{"compound": "BaMg4Si2", "space_group": "P42/mnm", "method": "r2SCAN", "unit cell volume [Å³]": 332.6, "number of atoms in the cell": 14}
{"compound": "NaAuC2", "space_group": "P4/mmm", "method": "r2SCAN", "unit cell volume [Å³]": 72.01, "number of atoms in the cell": 4}
{"compound": "In4GaP2Sb3", "space_group": "Cm", "method": "LDA", "unit cell volume [Å³]": 579.5, "number of atoms in the cell": 20}
{"compound": "C40 tungsten disilicide", "method": "SevenNet-0 (machine-learned potential)", "unit cell volume (Z = 3) [Å³]": 123.0}
{"compound": "MgBr4Cl5", "space_group": "P1", "method": "r2SCAN+rVV10", "unit cell volume (Z = 2) [Å³]": 529.0, "volume per atom [Å³]": 26.45}
{"compound": "SrRuNiO6", "space_group": "P312", "method": "MACE-MPA-0 (machine-learned potential)", "unit cell volume (Z = 1) [Å³]": 124.2, "volume per atom [Å³]": 13.80}
{"compound": "Cd4HgSeTe4", "space_group": "Cm", "method": "PET-OMat-S (machine-learned potential)", "unit cell volume [Å³]": 702.9, "number of atoms in the cell": 20}
{"compound": "gallium arsenide (GaAs)", "space_group": "P63/mmc", "method": "PBE+D3", "unit cell volume (4 atoms) [Å³]": 77.43, "volume per atom [Å³]": 19.36}
{"compound": "C9H6FNO3S", "space_group": "P-1", "method": "HSE06+D3", "unit cell volume [Å³]": 452.4, "number of atoms in the cell": 42, "volume per atom [Å³]": 10.77}
{"compound": "silver oxide (Ag2O)", "space_group": "Fm-3m", "method": "PBEsol", "unit cell volume [Å³]": 180.5, "number of formula units Z": 4, "volume per atom [Å³]": 15.04}
{"compound": "W3TiSi5", "space_group": "Cm", "method": "optB88-vdW", "unit cell volume [Å³]": 263.1, "number of formula units Z": 2}
{"compound": "AuRhS2", "space_group": "R-3m", "method": "HSE06", "unit cell volume (hexagonal axes, Z = 3) [Å³]": 226.6}
{"compound": "Pt2AgAuGa4", "space_group": "Pm", "method": "r2SCAN", "unit cell volume [Å³]": 133.9, "number of formula units Z": 1, "volume per atom [Å³]": 16.74}
{"compound": "HgPb4Se4Te", "space_group": "I4mm", "method": "PBEsol", "unit cell volume (Z = 2) [Å³]": 570.1, "volume per atom [Å³]": 28.51}
{"compound": "ScBi3O6", "space_group": "P-3m1", "method": "MACE-MPA-0 (machine-learned potential)", "unit cell volume (Z = 1) [Å³]": 166.8}
{"compound": "Cd2Al2O5", "space_group": "Ima2", "method": "r2SCAN+D3(BJ)", "unit cell volume (Z = 4) [Å³]": 394.8}
{"compound": "CsGaTe2", "space_group": "C2/c", "method": "PET-OMAD-S (machine-learned potential)", "unit cell volume [Å³]": 623.0, "number of atoms in the cell": 16}
{"compound": "Mn3Cr3Te2O16", "space_group": "P1", "method": "r2SCAN+U", "unit cell volume (Z = 1) [Å³]": 269.5, "volume per atom [Å³]": 11.23}
{"compound": "Cs2K2AgAuSb2", "space_group": "P-1", "method": "r2SCAN", "unit cell volume (Z = 1) [Å³]": 302.4, "volume per atom [Å³]": 37.80}
{"compound": "InAl2Bi3", "space_group": "P3m1", "method": "PBE", "unit cell volume (Z = 1) [Å³]": 213.4, "volume per atom [Å³]": 35.56}
{"compound": "indium antimonide (InSb)", "space_group": "P4/mmm", "method": "PBE", "unit cell volume [Å³]": 59.23, "number of formula units Z": 1}
{"compound": "Cu(N2)(AsF6)", "space_group": "Pna21", "method": "r2SCAN+rVV10", "unit cell volume [Å³]": 549.2, "number of atoms in the cell": 40}
{"compound": "1T-nickel ditelluride", "method": "optB86b-vdW", "unit cell volume (3 atoms) [Å³]": 67.86, "volume per atom [Å³]": 22.62}
{"compound": "Ti5In2Al", "space_group": "I4/mmm", "method": "r2SCAN", "unit cell volume [Å³]": 288.3, "number of formula units Z": 2, "volume per atom [Å³]": 18.02}
{"compound": "Bi3SbTe6", "space_group": "P21/m", "method": "r2SCAN+D4", "unit cell volume (20 atoms) [Å³]": 719.6, "volume per atom [Å³]": 35.98}
{"compound": "Rb3PaGe2O8", "space_group": "P-3m1", "method": "r2SCAN", "unit cell volume (Z = 1) [Å³]": 252.4}
{"compound": "CeIr4Os3O12", "space_group": "P-1", "method": "r2SCAN+U", "unit cell volume [Å³]": 226.4, "number of atoms in the cell": 20}
{"compound": "NaCeBr5", "space_group": "I-4", "method": "r2SCAN+rVV10", "unit cell volume (14 atoms) [Å³]": 482.7}
{"compound": "Cs2SeS4", "space_group": "C2", "method": "HSE06+D3", "unit cell volume [Å³]": 1894, "number of formula units Z": 8}
{"compound": "dicobalt boride (Co2B)", "space_group": "C2/m", "method": "r2SCAN+rVV10", "unit cell volume [Å³]": 104.4, "number of formula units Z": 4}
{"compound": "MgCoH3", "space_group": "Pnma", "method": "r2SCAN", "unit cell volume [Å³]": 144.2, "number of atoms in the cell": 20}
{"compound": "InAl4P4Sb", "space_group": "R3m", "method": "GFN1-xTB (tight binding)", "unit cell volume (hexagonal axes) [Å³]": 685.9, "number of formula units Z": 3, "volume per atom [Å³]": 22.86}